First-principles data

NaCrS2O8 (C2/m) was studied in r2SCAN+U, where its m*_DOS (electrons) equals 15 m_e, its CB effective density of states at room temperature equals 1.5e+21 cm^-3, its separation between the lowest conduction band and the next one of the same spin equals 0.07 eV, its effective mass of holes equals 7.7 m_e, its effective hole mass for density of states calculations equals 9.2 m_e and its effective density of states in the valence band at room temperature equals 7e+20 cm^-3.
Within r²SCAN, In3Mg (P4/mmm) is found to have a Re(ε) at 633 nm of -39 and an imaginary permittivity ε″ at 633 nm of 16.
Al5AgTi (Cm) was studied in r²SCAN, where its lattice parameter a equals 5.055 angstrom, its lattice constant b equals 2.921 angstrom, its c equals 15.63 angstrom, its ρ equals 4.207 g/cm3, its ⟨dNN⟩ equals 2.777 angstrom and its average distance between Ag and its 6 nearest neighbours equals 2.770 angstrom.
high-pressure spodumene (AlLiSi2O6) was studied in r²SCAN, where its Bader volume averaged over Li sites equals 3.3 Å³, its Bader volume averaged over Al sites equals 3.2 Å³, its Bader volume averaged over Si sites equals 2.7 Å³ and its Bader volume averaged over O sites equals 14.1 Å³.